First-principles data

Calculations on monoclinic SnZnCu₂Te₂Se₂ [C2] with HSE06 with spin-orbit coupling where it matters, averaged at 300 K, over all directions yield a mean hole mass in HSE06 of 0.55 mₑ.